Simulation summary

r2SCAN gives orthorhombic Hf3Ti2Sn (space group Cmmm) a DOS at E_F with SOC of 0.52 per eV per atom.
r2SCAN predicts that cubic Ce3Sn (space group Pm-3m) has a DOS at E_F with SOC of 1.51 per eV per atom.